## (001)-oriented CuCrP2S6 surface [P21/c, no. 14]
r2SCAN+rVV10 results
surface ionization energy: 6.21 eV

## (0001)-oriented ordered WSe0.5S1.5 surface [P-6m2, no. 187], outermost layer S, subsurface W, S, S, W, S and Se, from the bulk band edges
HSE06 results
surface ionization energy: 5.42 eV

## Sr2Fe2OSe2F2 [I4/mmm], (100) surface, 4.0 Å film
r²SCAN results
surface ionization energy: 4.42 eV

## (001)-oriented MgPtO3 surface [C2/m, no. 12]
r²SCAN results
surface ionization energy: 4.29 eV

## (110)-oriented ordered CuGa0.5Al0.5Te2 surface [I-4, no. 82], outermost layer CuAlTe2, subsurface CuGaTe2, from the bulk band edges
r2SCAN+rVV10 results
surface ionization energy: 4.91 eV

## BaGaAlTe4 [P4/nbm], (100) surface, ending in 2 Te over BaGaAl, from the bulk band edges
HSE06 results
surface ionization energy: 5.81 eV

## (100)-oriented Cs3AuGe4 surface [Pmmn, no. 59], film thickness 10.7 Å
r2SCAN+D3(BJ) results
surface ionization energy: 2.45 eV

## NdCuTe2 [P21/c], (11-1) surface
r2SCAN+rVV10 results
remark: 4f levels left out
surface ionization energy: 4.96 eV